Task: estimate the HSE06 + spin-orbit coupling result for Cs2Ni3Se4 (space group Fmmm, orthorhombic).
Answer: undoped Seebeck coefficient at 900 K 117 μV K⁻¹

Task: estimate the r2SCAN+rVV10 result for Fr2Rb3H5 (space group C2/m, monoclinic).
Answer: conduction-band effective mass 0.49 m_0

Q: What does r2SCAN+rVV10 give for La2Bi4O9 (space group C2, monoclinic)?
A: The ΔE_f is -2.14 eV/atom.

Task: estimate the r2SCAN meta-GGA result for TiSiO4 (space group F-43m).
Answer: elastic shear modulus 27.7 GPa, E-modulus 77.1 GPa, Poisson ratio 0.39, mass density 1.89 g/cc, bulk modulus 121 GPa and universal elastic anisotropy (A_U) 0.61

Task: estimate the GGA-PBEsol result for Ca6Tl2O (space group Fm-3m, cubic) (remark: without LO-TO splitting).
Answer: maximum zone-center phonon frequency (no LO-TO splitting) 293 1/cm

Q: What does r2SCAN meta-GGA give for RbMgAs (space group P4/nmm, tetragonal)?
A: The ΔE_f is -0.83 eV/atom.

Task: estimate the HSE06 hybrid DFT result for SrY2Se3 (space group P-3m1, trigonal).
Answer: calculated bandgap 0.00 eV

Task: estimate the r2SCAN meta-GGA result for a crystalline Hf3Ta gate electrode on amorphous HfSiO4, interfacial oxygen 7 nm⁻² (remark: a learned potential made the glass; this method failed its lab check).
Answer: effective work function (EWF) 3.920 eV

Q: What does HSE06 hybrid DFT give for C substituting for S (4-fold site) in V3S4 (space group P63/m) (1 in 16)?
A: The average DOS within approximately ±0.4 eV of the Fermi level is 0.244 states/eV per atom.

Q: What does r2SCAN+U, with HSE06's ε∞ give for low-temperature orthorhombic La2NiO4?
A: The maximum zone-center phonon frequency with LO-TO splitting is 691 1/cm.

Q: What does a dielectric-dependent hybrid + spin-orbit coupling give for the SrHf0.5Ti0.5O3–SrZrO3 heterointerface, pseudomorphic on KTaO3(001)?
A: The valence-band edge of SrHf0.5Ti0.5O3 above that of SrZrO3 is 0.284 eV, the calculated bandgap of SrHf0.5Ti0.5O3 is 4.735 eV and the calculated bandgap of SrZrO3 is 5.897 eV.

Q: What does r2SCAN meta-GGA give for RbAg2Ca2F7 (space group C2/m)?
A: The V/N is 16.5 Å3/atom.

Task: estimate the r2SCAN meta-GGA result for Sr3ZnON2 (space group P4/mmm, tetragonal).
Answer: root-mean-square displacement of Sr along one axis at 0 K 0.040 Å, root-mean-square displacement of Zn along one axis at 0 K 0.044 Å, root-mean-square displacement of O along one axis at 0 K 0.066 Å and root-mean-square displacement of N along one axis at 0 K 0.062 Å

Q: What does r2SCAN+rVV10 give for Rb5AuO2 (space group Cmcm, orthorhombic)?
A: The oxygen electric field gradient (V_zz) is -1.25 ×10²¹ V/m², the η of the EFG at O is 0.49, the magnitude of C_Q(O) is 0.775 MHz and the highest O NQR frequency is 0.223 MHz.

Q: What does GGA-PBEsol give for Ti2PbC (space group P63/mmc, hexagonal)?
A: The V/N is 15.2 Å3/atom.

Q: What does HSE06 hybrid DFT give for Sc2Zr2CoNiZn2 (space group I4mm, tetragonal)?
A: The bulk modulus is 103 GPa.